According to WC, CsBeAs [P-6m2] has a formation enthalpy of -0.35 eV/atom.